DFT results

| Compound | Space group | System | Functional | Remark | Result |
|---|---|---|---|---|---|
| triclinic VMgO3 | P-1, #2 | - | HSE06, on the structure from r2SCAN+U | - | ε∞ 4.42 |
| hexagonal VAlLa3Se7 | P63, #173 | - | r2SCAN+rVV10 | - | Vzz(La) -9.29 ×10²¹ V/m²; La quadrupolar asymmetry parameter ηQ 0.65; La quadrupolar coupling constant CQ (absolute value) 46.3 MHz; highest NQR transition frequency for La 9.47 MHz; Vzz(Al) 0.058 ×10²¹ V/m²; Al quadrupolar asymmetry parameter ηQ 0.00 |
| CsCuMn2Cl8 | P-3 | - | r2SCAN+U+rVV10 | - | effective valence band density of states (300 K) 1.3e+20 per cm³; ΔE to next VB (same spin) 0.00 eV; energy distance to the opposite-spin VBM 0.48 eV |
| triclinic ordered Sn0.1Ge0.2Si0.7 | P1, #1 | neutral missing silicon atom (site 6 of 7), 30-atom simulation cell | HSE06 | doubtful: the moment doesn't fit the electron count, so bands are partly filled on this k-mesh | calculated electronic gap between occupied and empty levels 0.000 eV; total spin moment ms of the cell 1 μ_B; maximum atom-resolved spin moment 0.187 μ_B |
| trigonal Bi2SmLi3 | P-3m1, #164 | conduction electrons | HSE06 | - | maximum S²σ/τ at 300 K 12 ×10¹⁰ W/(m K² s); maximum S²σ/τ at 600 K 42 ×10¹⁰ W/(m K² s); maximum S²σ/τ at 900 K 76 ×10¹⁰ W/(m K² s) |
| trigonal ordered Zr1.5Ti0.5CGa | P3m1, #156 | same cell size and shape as Zr3TiC2Sn2 | SOGGA11 | - | DOS within ~0.2 eV of EF 0.345 states/eV per atom |
| rhombohedral PdZnSr3O6 | R-3c, #167 | - | r2SCAN | - | εs 13.4 |
| tetragonal NbSr2O4 | I4/mmm, #139 | - | MACE-MPA-0 (machine-learned potential) | - | formation energy -2.90 eV/atom |